Formula	Space group	Method	Remark	Net magnetic moment [μB per formula unit]
GdSi	Pnma	HISS	other calculations of this phase find no net moment	7.44
hexagonal ScTh2C2As	P6_3/mmc, no. 194	r²SCAN	-	0.00